- EuIr2 (Fd-3m): PBEsol current-weighted MFP at room temperature 2.9 nm, conductivity spin polarization (σ<sub>maj</sub> − σ<sub>min</sub>)/(σ<sub>maj</sub> + σ<sub>min</sub>) -24 %
- Fe<sub>3</sub>SiZr<sub>2</sub> (P6<sub>3</sub>/mmc, #194): PBEsol current-weighted MFP at room temperature 5.0 nm, conductivity spin polarization (σ<sub>maj</sub> − σ<sub>min</sub>)/(σ<sub>maj</sub> + σ<sub>min</sub>) 9 %